Compound  Symmetry  Functional  Result
PdCo  P-3m1  PET-OMat-S (machine-learned potential)  unit cell volume 53.18 Å³; number of formula units Z 2
vanadium antimonate (VSbO4)  Pnna  r²SCAN+rVV10  unit cell volume 294.2 Å³; number of formula units Z 4
Cs2BrClF2  Cmmm  DFT (r2SCAN)  unit cell volume (Z = 4) 718.3 Å³
CuAu-ordered Ga2PAs  P-4m2  DFT (r2SCAN)  unit cell volume 86.75 Å³; number of formula units Z 1
SnZrPb2O6  P4mm  DFT-PBEsol  unit cell volume 140.6 Å³; number of formula units Z 1
NaBe2F5  P321  r²SCAN+rVV10  unit cell volume 82.88 Å³; number of formula units Z 1
RuPdNi2Ge4  Pm  DFT-PBE  unit cell volume 118.6 Å³; number of atoms in the cell 8; volume per atom 14.83 Å³
Ba2AsI  R-3m  r²SCAN+rVV10  unit cell volume (hexagonal axes) 495.0 Å³; number of formula units Z 3